When HgCd2STe2 [P3m1, #156] is calculated with PBEsol, the unit cell volume (6 atoms) is 185.2 Å³.

When SiGe [Cm, #8] is calculated with GFN1-xTB (tight binding), the cell volume V is 461.3 Å³ and the number of formula units Z is 10.

When SrMgHf7O16 [P1, #1] is calculated with PBE0, the unit cell volume is 308.5 Å³ and the number of atoms in the cell is 25.

When W2IrPt [Pmm2, #25] is calculated with PBEsol, the unit cell volume (4 atoms) is 59.43 Å³.

When W13Mo12Se24S26 [P-6, #174] is calculated with HSE06+D3, the volume of the conventional unit cell is 1391 Å³ and the number of formula units Z is 1.

When Nb2RuAu [P4/mmm, #123] is calculated with r2SCAN, the conventional cell volume is 65.20 Å³, the number of formula units Z is 1 and the volume per atom is 16.30 Å³.

When Cu2MnIn2V4O16 [C2/m, #12] is calculated with r²SCAN+U, the unit-cell volume is 605.5 Å³ and the number of formula units Z is 2.

When BaSr2RhO5 [Immm, #71] is calculated with r²SCAN+D3(BJ)-ATM, the unit-cell volume is 269.6 Å³ and the number of formula units Z is 2.

When wurtzite cadmium sulfide is calculated with MACE-MPA-0 (machine-learned potential), the conventional cell volume is 105.3 Å³ and the number of formula units Z is 2.

When MnCo3 [P4/mmm, #123] is calculated with PBEsol, the cell volume (Z = 1) is 44.28 Å³ and the volume per atom is 11.07 Å³.

We ran r2SCAN on CuAlCr2Rh2S8 [Imm2, #44] and found that its unit cell volume is 484.1 Å³ and its number of atoms in the cell is 28.

When HfTaIr6 [Fm-3m, #225] is calculated with PBEsol, the unit cell volume (Z = 4) is 475.2 Å³ and the volume per atom is 14.85 Å³.